Computed values

When TiZr3Se8 (Pmm2, No. 25) is calculated with PET-OMat-S+D3(BJ) (machine-learned potential), the unit cell volume is 296.5 Å³ and the number of formula units Z is 1. We ran HSE on Zn2Hg2MgSe5 (Imm2, No. 44) and found that its unit cell volume (20 atoms) is 524.4 Å³. When WSnSe4 (P-6m2, No. 187) is calculated with rev-vdW-DF2, the unit-cell volume is 138.5 Å³ and the number of atoms in the cell is 6. We ran GGA-PBEsol on Ni2Cu3Co3 (P2/m, No. 10) and found that its unit-cell volume is 85.93 Å³, its number of formula units Z is 1 and its volume per atom is 10.74 Å³.